DFT results

BiLuS3 (R3c) was studied in DFT-r2SCAN, where its unit-cell volume (hexagonal axes) equals 769.5 Å³ and its number of atoms in the cell equals 30.
Hf2NbBi (P4/mmm) was studied in DFT-HSE06, where its unit-cell volume (Z = 1) equals 85.59 Å³ and its volume per atom equals 21.40 Å³.
Hf2CoRh (P4/mmm) was studied in DFT-PBEsol, where its unit-cell volume equals 63.61 Å³ and its number of atoms in the cell equals 4.
Within DFT-PBEsol, AlGa3N4 (Pm) is found to have a unit-cell volume of 89.09 Å³, a number of formula units Z of 1 and a volume per atom of 11.14 Å³.
Within DFT-HSE06, AlHg2CuSe3S (Cm) is found to have a unit-cell volume of 394.2 Å³ and a number of atoms in the cell of 16.
GeSn10C (P3m1) was studied in r2SCAN+SOC, where its unit-cell volume equals 372.2 Å³ and its number of formula units Z equals 1.
Within DFT-r2SCAN, MgCa2P2 (Cmc21) is found to have a unit-cell volume of 471.4 Å³, a number of formula units Z of 4 and a volume per atom of 23.57 Å³.
Ni2BaAs2 (C2/m) was studied in MACE-MPA-0 (machine-learned potential), where its unit-cell volume equals 204.4 Å³ and its number of atoms in the cell equals 10.
CuLuNCl (P3m1) was studied in PET-OMat-S (machine-learned potential), where its unit-cell volume (Z = 1) equals 70.29 Å³.
Ni2Th (Fd-3m) was studied in DFT (LDA), where its unit-cell volume equals 366.4 Å³ and its number of formula units Z equals 8.
K2AgAuCl5F (Fmm2) was studied in PBEsol+D3, where its unit-cell volume (40 atoms) equals 991.5 Å³.
Mg2Cd2Zn2Se5S (C2) was studied in DFT-PBEsol, where its unit-cell volume equals 597.3 Å³, its number of formula units Z equals 2 and its volume per atom equals 24.89 Å³.
Within DFT-r2SCAN, Ti5HfN6 (C2/m) is found to have a unit-cell volume of 237.5 Å³, a number of formula units Z of 2 and a volume per atom of 9.898 Å³.
Within DFT-PBEsol, ZnCd2CuO4 (P3m1) is found to have a unit-cell volume (Z = 1) of 109.8 Å³.
Within DFT-r2SCAN, VNbO5 (Cm) is found to have a unit-cell volume (Z = 2) of 183.5 Å³.
SnRhZr (P-62c) was studied in DFT-r2SCAN, where its unit-cell volume equals 341.6 Å³ and its number of atoms in the cell equals 18.
Within DFT (LDA), Zr3TiO8 (Pmm2) is found to have a unit-cell volume of 126.1 Å³, a number of formula units Z of 1 and a volume per atom of 10.51 Å³.
Within DFT-r2SCAN, Tl2CO3·H2O (P1) is found to have a unit-cell volume (Z = 1) of 139.0 Å³.
Within DFT-PBE, beta-lead dioxide is found to have a unit-cell volume (6 atoms) of 89.02 Å³.
Hg2Cu4SiGeS8 (Pm) was studied in PET-OMAD-S (machine-learned potential), where its unit-cell volume (16 atoms) equals 305.5 Å³ and its volume per atom equals 19.09 Å³.
Within r2SCAN+D3(BJ), SnTiCu2O6 (Pmm2) (remark: not the ground state) is found to have a unit-cell volume of 116.1 Å³, a number of atoms in the cell of 10 and a volume per atom of 11.61 Å³.
Within DFT-r2SCAN, fergusonite neodymium niobate is found to have a unit-cell volume (Z = 4) of 321.4 Å³ and a volume per atom of 13.39 Å³.
Within DFT-r2SCAN, GaMn7N2 (P4/mmm) is found to have a unit-cell volume (10 atoms) of 124.6 Å³.
Within HISS, SrAlGa4 (P6/mmm) is found to have a unit-cell volume of 123.8 Å³ and a number of formula units Z of 1.